At the r2SCAN level, La2SiO5 (#14) shows a direction-averaged coefficient of linear thermal expansion (CLTE) at room temperature of 5.8 ppm/K, a mean CLTE, 300 K to 1000 K of 6.7 ppm/K, a mean linear CTE at room temperature (full QHA) of 5.9 ppm/K, a mean Gruneisen coefficient γ(300 K) of 0.68, a rate of pressure rise with temperature at constant volume at room temperature of 1.4 MPa/K and a ZPE-induced relative change in equilibrium volume of 0.52 % of volume. At the r2SCAN level, SrIrIn2 (#63) shows a direction-averaged coefficient of linear thermal expansion (CLTE) at room temperature of 13.5 ppm/K, a mean linear CTE at room temperature (full QHA) of 14.5 ppm/K, a thermal expansivity due to electrons of 0.1 ppm/K, a mean Gruneisen coefficient γ(300 K) of 1.35, a rate of pressure rise with temperature at constant volume at room temperature of 2.3 MPa/K and a ZPE-induced relative change in equilibrium volume of 0.31 % of volume. At the r2SCAN level, Hf3AlN (#63) shows a direction-averaged coefficient of linear thermal expansion (CLTE) at room temperature of 6.8 ppm/K, a mean CLTE, 300 K to 1000 K of 7.6 ppm/K, a mean linear CTE at room temperature (full QHA) of 7.1 ppm/K, a mean Gruneisen coefficient γ(300 K) of 1.48, a rate of pressure rise with temperature at constant volume at room temperature of 3.3 MPa/K and a ZPE-induced relative change in equilibrium volume of 0.40 % of volume.